Calculated properties

- antifluorite Mg2C, Li(i), defect formation energy minimized over growth conditions: r2SCAN with HSE06 band edges defect formation energy at the valence band maximum (q = +1) 0.42 eV, defect formation energy at the valence band maximum (q = 0) 1.80 eV
- clausthalite (PbSe), Bi(Pb), defect formation energy minimized over growth conditions: r2SCAN+rVV10 with HSE06 band edges (remark: further charges may be stable) defect formation energy at the valence band maximum (q = +1) -0.38 eV, defect formation energy at the valence band maximum (q = 0) 0.34 eV
- 3R-AgGaO2, Va(Ag), μ_i fixed by the host's decomposition phases: r2SCAN with HSE06 band edges defect formation energy at the valence band maximum (q = 0) 2.15 eV, defect formation energy at the valence band maximum (q = -1) 2.24 eV
- WMoSe4 [P-6m2, hexagonal], N(Se), Wyckoff position 2h (1/3, 2/3, 0.13), at the chemical potential limit that most favours the defect: r2SCAN+rVV10 with HSE06 band edges defect formation energy at the valence band maximum (q = 0) 1.41 eV, defect formation energy at the valence band maximum (q = -1) 1.84 eV
- fergusonite LuNbO4 [C2/c], Ce on Lu's site, in the growth that favours it most: r2SCAN with HSE06 band edges (remark: further charges may be stable) defect formation energy at the valence band maximum (q = 0) 0.39 eV
- brownmillerite Sr2In2O5 [Ima2], La on Sr's site, in the growth that favours it most: r2SCAN with HSE06 band edges defect formation energy at the valence band maximum (q = +1) -1.81 eV, defect formation energy at the valence band maximum (q = 0) 0.47 eV
- P2S7 [P21/c, monoclinic], Br(S), Wyck. 4e, frac. coords 0.45 0.1 0.62, defect's lowest-energy growth limit: r2SCAN+rVV10 with HSE06 band edges defect formation energy at the valence band maximum (q = +1) 0.12 eV, defect formation energy at the valence band maximum (q = 0) 1.68 eV, defect formation energy at the valence band maximum (q = -1) 3.48 eV
- C15H10Cl2O [P-1, triclinic], Va(Cl), Wyckoff position 2i (0.07, 0.94, 0.11), chemical potentials set by the decomposition products: r2SCAN+rVV10 with HSE06 band edges (remark: further charges may be stable) defect formation energy at the valence band maximum (q = +1) 2.31 eV, defect formation energy at the valence band maximum (q = 0) 2.12 eV
- Ca3(BO3)2 [R-3c, rhombohedral], Ca(i), defect formation energy minimized over growth conditions: r2SCAN with HSE06 band edges (remark: further charges may be stable) defect formation energy at the valence band maximum (q = +2) -3.68 eV, defect formation energy at the valence band maximum (q = +1) 1.50 eV, defect formation energy at the valence band maximum (q = 0) 6.36 eV
- rock-salt RbH [Fm-3m], interstitial Li, in equilibrium with the phases into which the crystal would decompose: r2SCAN+rVV10 with HSE06 band edges defect formation energy at the valence band maximum (q = +1) -1.82 eV, defect formation energy at the valence band maximum (q = 0) 1.95 eV
- BaCa2MgSi2O8 [P-3], Mg vacancy, in the growth that favours it most: r2SCAN with HSE06 band edges defect formation energy at the valence band maximum (q = +2) 3.30 eV, defect formation energy at the valence band maximum (q = -1) 5.26 eV, defect formation energy at the valence band maximum (q = -2) 7.01 eV
- NaPO3 [P-1], interstitial Cu, in the growth that favours it most: r2SCAN with HSE06 band edges defect formation energy at the valence band maximum (q = +3) -2.70 eV, defect formation energy at the valence band maximum (q = +2) -3.33 eV, defect formation energy at the valence band maximum (q = +1) -1.72 eV, defect formation energy at the valence band maximum (q = 0) 3.98 eV, defect formation energy at the valence band maximum (q = -1) 8.06 eV
- MgBeSe2 [I-42d, tetragonal], Be(Mg), defect formation energy minimized over growth conditions: r2SCAN with HSE06 band edges defect formation energy at the valence band maximum (q = +2) 0.97 eV, defect formation energy at the valence band maximum (q = +1) 0.25 eV, defect formation energy at the valence band maximum (q = 0) 0.30 eV, defect formation energy at the valence band maximum (q = -2) 7.79 eV
- ZnSc2O4 [Fd-3m], Zr on Sc's site, in the growth that favours it most: r2SCAN with HSE06 band edges (remark: further charges may be stable) defect formation energy at the valence band maximum (q = +1) -2.93 eV
- wurtzite AlN [P63mc], Ce on Al's site, in the growth that favours it most: r2SCAN with HSE06 band edges defect formation energy at the valence band maximum (q = +1) 0.23 eV, defect formation energy at the valence band maximum (q = 0) 3.19 eV, defect formation energy at the valence band maximum (q = -1) 8.68 eV, defect formation energy at the valence band maximum (q = -2) 14.84 eV
- 2H-SnS2 [P-3m1], S vacancy, in the growth that favours it most: r2SCAN+rVV10 with HSE06 band edges (remark: further charges may be stable) defect formation energy at the valence band maximum (q = +2) -1.29 eV, defect formation energy at the valence band maximum (q = +1) 0.26 eV, defect formation energy at the valence band maximum (q = 0) 1.76 eV